r²SCAN+rVV10 predicts that Sn2P2Se6 [Pc, no. 7] has an aa component of the lattice thermal conductivity tensor at 300 K (BTE with r2SCAN force constants) of 0.66 W/mK, a component of the lattice thermal conductivity tensor along b at 300 K (DFT-r2SCAN, BTE) of 0.52 W/mK, a lattice thermal conductivity along [001] at 300 K obtained by solving the BTE with r2SCAN force constants of 0.61 W/mK, a MFP below which phonons contribute 50% of κ_lat at 300 K (r²SCAN, BTE) of 20.9 nm, an average lattice thermal conductivity κL at 300 K without isotope scattering (Boltzmann transport equation, r2SCAN) of 0.60 W/mK and a relative weight of four-phonon processes in the scattering of heat-conducting phonons at 300 K (r2SCAN Boltzmann transport) of 9.9 %.
r²SCAN+rVV10 gives SiTeS [Cc, no. 9] a ρ of 3.73 g/cm³, an E_hull (compound itself excluded from the hull) of 48 meV per atom and a cohesive energy of the solid of 3.84 eV per atom.
r2SCAN meta-GGA predicts that Sr6Rh2Ag [P-31m, no. 162] has a mean Bader atomic volume of strontium of 29.3 Å³, a mean Bader atomic volume of rhodium of 53.4 Å³ and a mean Bader atomic volume of silver of 67.8 Å³.
HSE06 hybrid DFT predicts that Ba on Hf's site next to Ta on Hf's site in monoclinic HfO2 [P21/c] has a total magnetization for charge state q = -1 of 0 μ_B and a total magnetization for charge state q = -2 of 1 μ_B.
SCAN+rVV10 gives a neutral missing Cl atom (4-fold site) in CsPb2Cl5 [Immm, no. 71] (32-site supercell) a total magnetic moment per cell of 1 μ_B and a highest spin moment of any atom of 0.148 μ_B.
r²SCAN+SOC predicts that Hf6CrAl2 [P-62m] has an orbital magnetic moment of chromium with spins along [210] of -0.095 μ_B and an orbital moment μL of Cr for b-axis magnetisation of -0.094 μ_B.
r2SCAN meta-GGA gives Ba3Au2Zn2P4 [P-3m1, no. 164] (-2% biaxial strain parallel to (0001)) an electronic density of states near the Fermi level (within about 0.4 eV) of 0.179 states/eV per atom and an average in-plane normal stress (+ tensile, − compressive) of -2.675 GPa.
MS2 gives PdAu2 [Immm, no. 71] a formation enthalpy of -0.1 eV per atom.
r²SCAN+U predicts that LiYbFeF6 [P-1, no. 2] (remark: One structure of this formula that might lie lower, LiYbFeF6 (structure by analogy, a second form in space group P-31c, with 18 atoms in its primitive cell), went uncalculated, so the energy above the hull may be too low) has a hull distance of 37 meV per atom.
r2SCAN meta-GGA predicts that CuZnSn [F-43m] has a Cu–Sn nearest-neighbor distance of 2.60 Å and a Cu–Zn nearest-neighbor distance of 2.60 Å.
r2SCAN meta-GGA predicts that VRh5Zn2 [I4/mmm, no. 139] has a Drude plasma energy ħΩ_p of 4.07 eV, a Fermi-surface rms average of vF of 3.91 ×10⁵ m/s, a ρ0λ product of 12.5 ×10⁻¹⁶ Ω m², a min. plasma freq. of 4.06 eV, a largest principal plasma frequency of 4.10 eV and a ρλ along the most favorable axis of 11.4 ×10⁻¹⁶ Ω m².
r²SCAN+U shifted to the HSE06 gap predicts that CeAl2PuO6 [C2, no. 5] has an index of refraction at 18° to the b-axis for a wavelength of 589 nm of 2.12, a refractive index (589 nm, 18° from c) of 2.12 and a 589 nm index of refraction with vibration direction approximately normal to (100) of 2.18.